Formula & Symmetry & Method & Unit-cell volume [Å³] & Number of atoms in the cell & Volume per atom [Å³] \\
\hline
CO2 & Pbcn & r²SCAN+D3(BJ) & 171.2 & 12 & 14.27 \\